Computed values

## HfRhCu2 (space group No. 139)
r2SCAN results
conventional cell volume (8 atoms): 113.8 Å³

## RbNaS (space group No. 129)
r2SCAN results
conventional cell volume (6 atoms): 166.8 Å³